Simulation summary

When CuAu-type copper gallium disulfide is calculated with HSE06, the minimum optical phonon frequency ω_min at the Γ point (imaginary modes negative) is 87.30 cm^-1.